DFT results

r2SCAN+U+rVV10 run on MnSbF8 in P-1, No. 2 finished: volume of the unit cell (20 atoms) = 279.8 Å³
r2SCAN+rVV10 run on La3NTe3 in C2/m, No. 12 finished: volume of the unit cell (Z = 4) = 882.3 Å³
HSE run on Cu2HfS3 in C2/m, No. 12 finished: volume of the unit cell = 461.0 Å³, number of formula units Z = 4, volume per atom = 19.21 Å³
SevenNet-0 (machine-learned potential) run on ScGaAl4N6 in P3m1, No. 156 finished: volume of the unit cell (Z = 1) = 137.1 Å³, volume per atom = 11.43 Å³
r2SCAN+rVV10 run on ScPt2Ag in P4/mmm finished: volume of the unit cell (Z = 1) = 64.38 Å³
r²SCAN run on Fr4SeS5 in Cm, No. 8 finished: volume of the unit cell = 749.0 Å³, number of formula units Z = 2, volume per atom = 37.45 Å³
r²SCAN run on Mg2Ta7V2Be32C26 in P4/mmm, No. 123 finished: volume of the unit cell (69 atoms) = 556.8 Å³
r²SCAN run on chalcopyrite-type CuPN2 finished: volume of the unit cell = 153.0 Å³, number of formula units Z = 4